{"formula": "orthorhombic Al2GeO5", "sg": "Cmcm, #63", "xc": "HSE06", "calculated energy band gap [eV]": 6.02}
{"formula": "tetragonal Pm4SmN5", "sg": "I4, #79", "xc": "HSE06", "remark": "4f levels left out", "calculated energy band gap [eV]": 0.65}
{"formula": "tetragonal NbV2Mo3", "sg": "P4/mmm, #123", "xc": "r²SCAN", "calculated energy band gap [eV]": 0.00}
{"formula": "half-Heusler ZrNiGe", "sg": "F-43m, #216", "case": "under biaxial strain of -1.5% in the (001) plane", "xc": "GW (G₀W₀@HSE06)", "calculated energy band gap [eV]": 1.38}
{"formula": "cubic Cs2SrGeCl6", "sg": "Fm-3m, #225", "xc": "HSE06", "calculated energy band gap [eV]": 4.66}
{"formula": "chalcopyrite manganese germanium phosphide", "case": "geometry optimized with r2SCAN", "xc": "G₀W₀@r²SCAN+U", "calculated energy band gap [eV]": 1.95}
{"formula": "tetragonal Ba4ZrTi3O12", "sg": "I4mm, #107", "xc": "HSE06", "calculated energy band gap [eV]": 3.54}
{"formula": "tetragonal BaMgAg2Si", "sg": "I-4m2, #119", "case": "with the lattice vectors of BaMgAg2Al", "xc": "HISS", "calculated energy band gap [eV]": 0.00}
{"formula": "tetragonal RbKGeI4", "sg": "I4mm, #107", "xc": "HSE06", "calculated energy band gap [eV]": 1.24}
{"formula": "triclinic YPS4 (yttrium thiophosphate)", "sg": "P-1, #2", "xc": "HSE06", "calculated energy band gap [eV]": 3.05}
{"formula": "orthorhombic Ba2CeCdS5", "sg": "Cmc21, #36", "xc": "HSE06", "calculated energy band gap [eV]": 1.92}
{"formula": "LaPt2AgSi2", "sg": "P-3m1", "xc": "r²SCAN", "calculated energy band gap [eV]": 0.00}